Simulation summary

Q: What does r2SCAN give for monoclinic CePr$_{3}$Pm$_{2}$N$_{6}$ (space group C2/m)?
A: The distance to the convex hull is 0.0 meV/atom, the electronic DOS g(E$_{F}$) is 0.23 per eV per atom, the bare Sommerfeld coefficient is 6.5 mJ/(mol K²) and the ρ$_{calc}$ is 7.65 g/cm³.

Q: What does r2SCAN give for trigonal BaY$_{2}$S$_{3}$ (space group P$\bar{3}$m1)?
A: The distance to the convex hull is 19 meV/atom, the atomization energy per atom is 5.49 eV/atom, the electronic DOS g(E$_{F}$) is 0.35 per eV per atom, the bare Sommerfeld coefficient is 4.98 mJ/(mol K²) and the ρ$_{calc}$ is 4.70 g/cm³.

Task: estimate the r2SCAN result for cubic RuRhZnGe (space group F$\bar{4}$3m).
Answer: distance to the convex hull 16 meV/atom, atomization energy per atom 4.66 eV/atom, electronic DOS g(E$_{F}$) 0.28 per eV per atom, bare Sommerfeld coefficient 2.68 mJ/(mol K²) and ρ$_{calc}$ 10.66 g/cm³

Task: estimate the r2SCAN+rVV10 result for trigonal Bi$_{8}$Se$_{7}$ (space group P$\bar{3}$m1).
Answer: distance to the convex hull 6 meV/atom, atomization energy per atom 2.95 eV/atom, electronic DOS g(E$_{F}$) 0.06 per eV per atom, bare Sommerfeld coefficient 2.1 mJ/(mol K²), ρ$_{calc}$ 8.12 g/cm³ and DFT+SOC formation energy -0.274 eV/atom

Q: What does r2SCAN give for tetragonal V$_{3}$Au$_{2}$ (space group I4/mmm)?
A: The distance to the convex hull is 16 meV/atom, the atomization energy per atom is 4.29 eV/atom, the electronic DOS g(E$_{F}$) is 0.68 per eV per atom, the bare Sommerfeld coefficient is 8.00 mJ/(mol K²), the ρ$_{calc}$ is 11.96 g/cm³ and the DFT+SOC formation energy is -0.138 eV/atom.

Q: What does r2SCAN give for cubic ZrIrPdGa (space group F$\bar{4}$3m)?
A: The distance to the convex hull is 96 meV/atom, the atomization energy per atom is 5.70 eV/atom, the electronic DOS g(E$_{F}$) is 0.50 per eV per atom, the bare Sommerfeld coefficient is 4.68 mJ/(mol K²), the ρ$_{calc}$ is 11.78 g/cm³ and the DFT+SOC formation energy is -0.750 eV/atom.

Task: estimate the r2SCAN result for rhombohedral SrRhZn$_{2}$ (space group R$\bar{3}$m).
Answer: distance to the convex hull 17 meV/atom, atomization energy per atom 2.94 eV/atom, electronic DOS g(E$_{F}$) 0.42 per eV per atom, bare Sommerfeld coefficient 3.92 mJ/(mol K²) and ρ$_{calc}$ 6.15 g/cm³

Task: estimate the r2SCAN result for tetragonal BaY$_{2}$Mg$_{3}$ (space group P4/mmm).
Answer: distance to the convex hull 35 meV/atom, atomization energy per atom 2.63 eV/atom, electronic DOS g(E$_{F}$) 1.01 per eV per atom, bare Sommerfeld coefficient 14.22 mJ/(mol K²) and ρ$_{calc}$ 3.39 g/cm³

Task: estimate the r2SCAN+rVV10 result for tetragonal BaPd$_{2}$Sb$_{2}$ (space group I4/mmm).
Answer: distance to the convex hull 20 meV/atom, atomization energy per atom 4.19 eV/atom, electronic DOS g(E$_{F}$) 0.39 per eV per atom, bare Sommerfeld coefficient 4.65 mJ/(mol K²), ρ$_{calc}$ 8.09 g/cm³ and DFT+SOC formation energy -0.849 eV/atom

Q: What does r2SCAN give for orthorhombic Pd$_{4}$AlGe (space group Pmc2$_{1}$)?
A: The distance to the convex hull is 4 meV/atom, the atomization energy per atom is 4.65 eV/atom, the electronic DOS g(E$_{F}$) is 0.22 per eV per atom, the bare Sommerfeld coefficient is 3.12 mJ/(mol K²) and the ρ$_{calc}$ is 9.91 g/cm³.

Q: What does r2SCAN give for V6CrCo (space group Pm-3)?
A: The distance to the convex hull is 40 meV/atom, the atomization energy per atom is 4.57 eV/atom, the electronic DOS g(E$_{F}$) is 0.91 per eV per atom, the bare Sommerfeld coefficient is 17.04 mJ/(mol K²) and the ρ$_{calc}$ is 6.84 g/cm³.

Task: estimate the r2SCAN result for Ca3Pt2Si4 (space group C2/m).
Answer: distance to the convex hull 10 meV/atom, atomization energy per atom 4.94 eV/atom, electronic DOS g(E$_{F}$) 0.26 per eV per atom, bare Sommerfeld coefficient 5.58 mJ/(mol K²), ρ$_{calc}$ 5.46 g/cm³ and DFT+SOC formation energy -0.903 eV/atom

Task: estimate the r2SCAN result for YAu2Ge2 (space group I4/mmm).
Answer: distance to the convex hull 93 meV/atom, atomization energy per atom 4.23 eV/atom, electronic DOS g(E$_{F}$) 0.24 per eV per atom, bare Sommerfeld coefficient 2.85 mJ/(mol K²), ρ$_{calc}$ 10.55 g/cm³ and DFT+SOC formation energy -0.499 eV/atom

Q: What does r2SCAN give for Ti2Mo4Ge3C3 (space group C2/c)?
A: The distance to the convex hull is 76 meV/atom, the atomization energy per atom is 5.91 eV/atom, the electronic DOS g(E$_{F}$) is 0.56 per eV per atom, the bare Sommerfeld coefficient is 15.8 mJ/(mol K²) and the ρ$_{calc}$ is 7.67 g/cm³.

Task: estimate the r2SCAN result for rhombohedral Y$_{4}$RhZn$_{2}$Al (space group R$\bar{3}$m).
Answer: distance to the convex hull 28 meV/atom, atomization energy per atom 4.09 eV/atom, electronic DOS g(E$_{F}$) 0.54 per eV per atom, bare Sommerfeld coefficient 10.24 mJ/(mol K²) and ρ$_{calc}$ 5.80 g/cm³

Q: What does r2SCAN give for hexagonal CrMnB$_{4}$ (space group P6/mmm)?
A: The distance to the convex hull is 11 meV/atom, the atomization energy per atom is 5.59 eV/atom, the electronic DOS g(E$_{F}$) is 0.27 per eV per atom, the bare Sommerfeld coefficient is 3.90 mJ/(mol K²) and the ρ$_{calc}$ is 5.28 g/cm³.

Q: What does r2SCAN give for monoclinic Ba$_{3}$Zn$_{4}$Sn$_{2}$ (space group C2/m)?
A: The distance to the convex hull is 65 meV/atom, the atomization energy per atom is 2.53 eV/atom, the electronic DOS g(E$_{F}$) is 0.43 per eV per atom, the bare Sommerfeld coefficient is 9.18 mJ/(mol K²), the ρ$_{calc}$ is 5.47 g/cm³ and the DFT+SOC formation energy is -0.470 eV/atom.

Task: estimate the r2SCAN result for cubic Ni$_{3}$Te$_{4}$ (space group Fd$\bar{3}$m).
Answer: distance to the convex hull 0.0 meV/atom, atomization energy per atom 3.51 eV/atom, electronic DOS g(E$_{F}$) 0.61 per eV per atom, bare Sommerfeld coefficient 10.08 mJ/(mol K²), ρ$_{calc}$ 7.52 g/cm³ and DFT+SOC formation energy -0.216 eV/atom

Task: estimate the r2SCAN result for trigonal Ta$_{3}$MnGa$_{2}$C$_{2}$ (space group P3m1).
Answer: distance to the convex hull 90 meV/atom, atomization energy per atom 6.45 eV/atom, electronic DOS g(E$_{F}$) 0.35 per eV per atom, bare Sommerfeld coefficient 6.56 mJ/(mol K²), ρ$_{calc}$ 11.54 g/cm³ and DFT+SOC formation energy -0.450 eV/atom

Q: What does r2SCAN give for tetragonal Y$_{5}$Ru$_{3}$ (space group I4/mcm)?
A: The distance to the convex hull is 50 meV/atom, the atomization energy per atom is 5.22 eV/atom, the electronic DOS g(E$_{F}$) is 0.80 per eV per atom, the bare Sommerfeld coefficient is 15.04 mJ/(mol K²) and the ρ$_{calc}$ is 6.59 g/cm³.

Q: What does r2SCAN give for orthorhombic Li$_{8}$Sm$_{7}$Ge$_{10}$ (space group Cmmm)?
A: The distance to the convex hull is 0.0 meV/atom, the electronic DOS g(E$_{F}$) is 0.15 per eV per atom, the bare Sommerfeld coefficient is 8.8 mJ/(mol K²) and the ρ$_{calc}$ is 6.17 g/cm³.

Task: estimate the r2SCAN result for orthorhombic Ni$_{4}$Ge$_{3}$Te (space group Pmm2).
Answer: distance to the convex hull 66 meV/atom, atomization energy per atom 4.26 eV/atom, electronic DOS g(E$_{F}$) 0.62 per eV per atom, bare Sommerfeld coefficient 11.68 mJ/(mol K²), ρ$_{calc}$ 8.16 g/cm³ and DFT+SOC formation energy -0.189 eV/atom

Task: estimate the r2SCAN result for hexagonal Mg$_{6}$PtGa$_{2}$ (space group P$\bar{6}$2m).
Answer: distance to the convex hull 19 meV/atom, atomization energy per atom 2.76 eV/atom, electronic DOS g(E$_{F}$) 0.35 per eV per atom, bare Sommerfeld coefficient 7.47 mJ/(mol K²), ρ$_{calc}$ 4.65 g/cm³ and DFT+SOC formation energy -0.351 eV/atom

Task: estimate the r2SCAN result for hexagonal Ti$_{3}$NiAl$_{3}$Si$_{2}$ (space group P$\bar{6}$2m).
Answer: distance to the convex hull 82 meV/atom, atomization energy per atom 4.92 eV/atom, electronic DOS g(E$_{F}$) 0.67 per eV per atom, bare Sommerfeld coefficient 14.22 mJ/(mol K²) and ρ$_{calc}$ 4.31 g/cm³

Task: estimate the r2SCAN result for Pd4P (space group I41/a).
Answer: distance to the convex hull 14 meV/atom, atomization energy per atom 4.37 eV/atom, electronic DOS g(E$_{F}$) 0.40 per eV per atom, bare Sommerfeld coefficient 4.70 mJ/(mol K²) and ρ$_{calc}$ 10.23 g/cm³
As measured, Pd4P (amorphous) has a density of 10.22 g/cm³.

Q: What does r2SCAN give for orthorhombic Ta$_{3}$V$_{3}$Ir$_{2}$ (space group Pmm2)?
A: The distance to the convex hull is 68 meV/atom, the atomization energy per atom is 7.00 eV/atom, the electronic DOS g(E$_{F}$) is 0.47 per eV per atom, the bare Sommerfeld coefficient is 8.88 mJ/(mol K²), the ρ$_{calc}$ is 14.61 g/cm³ and the DFT+SOC formation energy is -0.502 eV/atom.

Task: estimate the r2SCAN result for rhombohedral MgTi$_{2}$Pt$_{4}$Zn (space group R$\bar{3}$m).
Answer: distance to the convex hull 70 meV/atom, atomization energy per atom 5.28 eV/atom, electronic DOS g(E$_{F}$) 0.63 per eV per atom, bare Sommerfeld coefficient 11.84 mJ/(mol K²), ρ$_{calc}$ 13.11 g/cm³ and DFT+SOC formation energy -0.845 eV/atom

Q: What does r2SCAN give for LaY4Al (space group P4/mmm)?
A: The distance to the convex hull is 34 meV/atom, the atomization energy per atom is 4.14 eV/atom, the electronic DOS g(E$_{F}$) is 0.69 per eV per atom, the bare Sommerfeld coefficient is 9.72 mJ/(mol K²) and the ρ$_{calc}$ is 4.64 g/cm³.

Q: What does r2SCAN+rVV10 give for Ag3ThI8 (space group R-3m, rhombohedral)?
A: The distance to the convex hull is 28 meV/atom, the atomization energy per atom is 2.98 eV/atom, the electronic DOS g(E$_{F}$) is 0.70 per eV per atom, the bare Sommerfeld coefficient is 19.7 mJ/(mol K²), the ρ$_{calc}$ is 5.98 g/cm³ and the DFT+SOC formation energy is -0.682 eV/atom.

Task: estimate the r2SCAN+rVV10 result for tetragonal BaPd$_{2}$SnSe$_{4}$ (space group I$\bar{4}$2m).
Answer: distance to the convex hull 113 meV/atom, atomization energy per atom 4.01 eV/atom, electronic DOS g(E$_{F}$) 0.19 per eV per atom, bare Sommerfeld coefficient 3.60 mJ/(mol K²), ρ$_{calc}$ 6.39 g/cm³ and DFT+SOC formation energy -0.834 eV/atom

Task: estimate the r2SCAN result for TiMoC2 (space group R3m).
Answer: distance to the convex hull 53 meV/atom, atomization energy per atom 6.96 eV/atom, electronic DOS g(E$_{F}$) 0.05 per eV per atom, bare Sommerfeld coefficient 0.44 mJ/(mol K²) and ρ$_{calc}$ 6.79 g/cm³

Q: What does r2SCAN give for orthorhombic Yb$_{3}$Ir$_{3}$Ga$_{8}$ (space group Immm)?
A: The distance to the convex hull is 77 meV/atom, the atomization energy per atom is 4.23 eV/atom, the electronic DOS g(E$_{F}$) is 0.89 per eV per atom, the bare Sommerfeld coefficient is 29.5 mJ/(mol K²), the ρ$_{calc}$ is 11 g/cm³ and the DFT+SOC formation energy is -0.655 eV/atom.